CuP4Se4I (Cmce, #64); r2SCAN+rVV10; hull distance: 0.0 meV per atom; E_coh: 3.22 eV atom⁻¹; volumetric mass density: 3.84 g/cc; formation enthalpy with spin-orbit coupling: -0.156 eV atom⁻¹
K3Cr4O12(PO4) (Cc, #9); r2SCAN meta-GGA; average Bader volume of K: 20.0 Å³; average Bader volume of Cr: 7.4 Å³; average Bader volume of P: 2.7 Å³; average Bader volume of O: 18.1 Å³
C6Br4O6Ru2 (C2/m, #12), under 8 GPa; rVV10; calculated E_gap: 2.00 eV
Zr12AgIn3 (P4/mmm, #123); r2SCAN meta-GGA; distance between the nearest zirconium and silver atoms: 3.11 Å; closest Zr–Zr contact distance: 3.11 Å; distance between the nearest zirconium and indium atoms: 3.15 Å
Ca2Cu3AgSn4 (P-4m2, #115); r2SCAN meta-GGA; intraband plasma frequency: 5.64 eV; root-mean-square Fermi velocity: 8.66 ×10⁵ m/s; product of resistivity and mean free path: 13.8 ×10⁻¹⁶ Ω m²; smallest intraband plasma frequency: 5.24 eV; max. plasma freq.: 5.82 eV; figure of merit ρλ along the optimal transport axis: 12.7 ×10⁻¹⁶ Ω m²
Rb2U3TaO12 (C2/m, #12); r2SCAN+U; distance between the nearest tantalum and oxygen atoms: 1.98 Å; distance between the nearest uranium and oxygen atoms: 2.06 Å; distance between the nearest rubidium and oxygen atoms: 3.07 Å
CuAlSTe (P1); MACE-MPA-0 (machine-learned potential); polycrystalline shear wave velocity: 2.159 km/s; Θ_D (elastic): 252.2 K
RbKSe3 (Cmc21, #36); r2SCAN+rVV10; m*_DOS (electrons): 0.93 m₀; conduction band effective density of states N_c at 300 K: 2.2e+19 cm⁻³; energy separation to the next conduction band: 0.86 eV; hole effective mass m_p*: 2.3 m₀; hole density-of-states effective mass: 4.4 m₀; N_v at 300 K: 2.3e+20 cm⁻³